We ran HSE06 on Cs2TcI4Br2 (space group #12) and found that its theoretical minimum direct band gap is 1.89 eV. We ran HSE06 on Ca2Fe2Ge2C (space group #12) and found that its theoretical minimum direct band gap is 0.61 eV. When MgPd3B (space group P4/mbm) is calculated with r2SCAN, the ρλ along the worst axis is 16.7 ×10⁻¹⁶ Ω m². We ran TASK on Ti2VSe6 (space group C2/m) and found that its net magnetization is 0.2 μB per atom. When NiSi on Si (110), with F segregation is calculated with r2SCAN, the areal energy density of the interface is 0.24 J/m^2. We ran HSE06 on the (100) surface of TiPt5 (space group Cmmm) (3.9 Å film) (remark: doubtful: it includes the strain energy of another functional's geometry) and found that its surface energy σ is 2.2 J/m^2. When CuIn2PuO8 (space group #2) is calculated with r2SCAN+U, the average volume of copper atoms by Bader partitioning is 9.6 Å³, the average volume of indium atoms by Bader partitioning is 12.0 Å³, the average volume of plutonium atoms by Bader partitioning is 13.0 Å³ and the average volume of oxygen atoms by Bader partitioning is 13.2 Å³. We ran HSE06 on Ti3N (space group #182) and found that its c44 is 79.35 GPa, its Poisson's ratio ν_H in the Hill approximation is 0.298, its longitudinal acoustic velocity (polycrystalline average) is 7.803 km/s, its aggregate shear-wave velocity V_S is 4.184 km/s and its θ_D from the mean sound velocity is 583.3 K. When Sr2HgAsSb (space group #36) is calculated with Hartree-Fock, the theoretical band gap is 4.9 eV. When Ni2RhAu (space group #123) is calculated with r2SCAN, the Ni-site μ_spin magnitude (incl. SOC) is 0.86 μB, the Rh-site μ_spin magnitude (incl. SOC) is 0.96 μB and the total spin magnetic moment with spin-orbit coupling is 2.54 μB per formula unit. When hexagonal Ta5N6 (0001)/trigonal La2O3 (0001) is calculated with r2SCAN+rVV10 with HSE06 band edges (remark: this method failed a lab check: a barrier's change between two metals on one substrate), the electron barrier height is 1.07 eV and the hole barrier height is 4.21 eV. When Sc9MgIn2 (space group P4/mmm) is calculated with r2SCAN, the number of interstitial electrons per formula unit is 0.30. We ran BLYP+D3(BJ) on GaSF (space group R3m) (at 8 GPa) and found that its frequency of the lowest Γ-point optical mode (negative values denote imaginary frequencies) is 132.7 cm⁻¹. We ran r2SCAN+U on Mn15O20Br6 (space group #225) and found that its cell volume per atom is 14 Å³/atom. We ran r2SCAN on the F_{O}-Al_{Ge} complex in α-quartz GeO2 (space group #152) and found that its E(+1/0) - E_VBM is 0.04 eV. We ran MACE-MPA-0 (machine-learned potential) on MgNi5 (space group Cmmm) and found that its frequency of the lowest Γ-point optical mode (negative values denote imaginary frequencies) is 135.5 cm⁻¹. When Mg2MnWO6 (space group #14) is calculated with r2SCAN+U, the E_form is -2.5 eV per atom. We ran r2SCAN with spin–orbit coupling on electrons in Zn2GaAsO6 (space group #15) and found that its absolute Seebeck coefficient S(T = 900 K) at doping level N = 1e+18 cm⁻³ is -468 μV/K, its absolute Seebeck coefficient S(T = 900 K) at doping level N = 1e+19 cm⁻³ is -274 μV/K and its absolute Seebeck coefficient S(T = 900 K) at doping level N = 1e+20 cm⁻³ is -109 μV/K. We ran r2SCAN on LaScSe2 (space group #166) and found that its ε_1 at 633 nm is -2.1 and its optical dielectric constant (imaginary part, 633 nm) is 2.8. We ran r2SCAN on AgBS2 (space group #4) and found that its energy above the ground-state hull is 72 meV per atom, its cohesive energy of the solid is 4.04 eV per atom and its density is 3.96 g cm⁻³. We ran MEAM (force field) on C2Si3 (space group #74) (remark: doubtful: it relaxed to a cell whose proportions differ from the given one's by over 8%) and found that its cell volume per atom is 13 Å³/atom. When V3Ge on Si (001) is calculated with r2SCAN, the areal energy density of the interface is 0.97 J/m^2. We ran r2SCAN on La2GaAl3 (space group #69) and found that its Ga 4p PDOS per atom integrated over occupied states is 2.4, its occupied Ga 4p band centre relative to E_F is -2.03 eV, its Al 3p PDOS per atom integrated over occupied states is 2.2 and its occupied Al 3p band centre relative to E_F is -2.02 eV. When K2Zn(SeO3)2 (space group #166) is calculated with r2SCAN, the cell volume per atom is 15 Å³/atom.